Computed values

## Ba5Ag4In [P4/mmm]
r2SCAN results
plasma frequency ωp: 3.47 eV
Fermi velocity vF (rms): 4.38 ×10⁵ m/s
ρ·λ: 19.5 ×10⁻¹⁶ Ω m²
smallest principal plasma frequency: 2.65 eV
ωp,max: 3.81 eV
resistivity × MFP along the best axis: 16.0 ×10⁻¹⁶ Ω m²

## V3W5 [Im-3m, cubic], ε_biax = -0.75% in the (110) plane
PBEsol results
lowest optical phonon frequency at Γ (imaginary shown as negative): 151.1 1/cm